Computed values

ZrV$_{2}$TaN$_{4}$ (space group P2/m) by SevenNet-0 (machine-learned potential) → mean atomic volume 10.1 Å³ per atom